Calculations on Mn₃PdPt₄ in Cmmm with DFT-r2SCAN yield a mean atomic volume of 15 A^3/atom. With r²SCAN+U, we obtain for CaFe₂(PO₄)₂(OH) in Pbam an electron occupation of the 3d subshell per iron atom of 5.9, a centroid of the occupied Fe 3d PDOS (E_VBM = 0) of -5.53 eV, an electron occupation of the 1s subshell per hydrogen atom of 0.3, a centroid of the occupied H 1s PDOS (E_VBM = 0) of -7.99 eV, an electron occupation of the 3p subshell per phosphorus atom of 1.0 and a centroid of the occupied P 3p PDOS (E_VBM = 0) of -7.10 eV. Calculations on Ti₃AlB₄ in Pmmm with r²SCAN+rVV10 yield a computed band-gap energy of 0.0 eV. Calculations on a substitutional Cr impurity at the Cu site (Cr_Cu) in CuBSe₂ in Pna2₁ (Δμ at the growth limit of lowest defect ΔHf) with r²SCAN with HSE06 band edges (remark: further charges may be stable) yield a formation energy ΔEf with the Fermi level at the center of the bandgap of 2.35 eV. With r²SCAN+rVV10, we obtain for the TaN-ended ε-TaN-type TaN (0001)/K (110) interface an ideal work of separation of 1.53 J m⁻², an adhesion work (no more than twice the surface energy of the metal) of 0.265 J m⁻², a Young's contact angle of 0 degrees and an interface spacing of 2.17 Å. Calculations on La₅Zn₂In₅ in C2/m with DFT-r2SCAN yield a DOS(EF) of 0.45 per eV per atom. With HSE06 with spin–orbit coupling, we obtain for electron carriers in BaCaGa₄O₈ in Imm2 a thermoelectric power (TEP) at 300 K with doping of 1e+18 per cubic centimetre of -366 uV/K, a thermoelectric power (TEP) at 300 K with doping of 1e+19 per cubic centimetre of -179 uV/K and a thermoelectric power (TEP) at 300 K with doping of 1e+20 per cubic centimetre of -52 uV/K. With DFT-HSE06, we obtain for CaSnO3 in Cmcm a computed band-gap energy of 4.3 eV. Experiment gives CaSnO3 (orthorhombic perovskite, Pnma) a band gap of 4.4 eV.